Simulation summary

Task: estimate the DFT (PBE) result for CaOsS3 (Pnma).
Answer: cell volume 373.7 Å³ and number of formula units Z 4

Task: estimate the DFT (PBEsol) result for CaZn5 (P6/mmm).
Answer: unit cell volume (6 atoms) 100.7 Å³ and volume per atom 16.78 Å³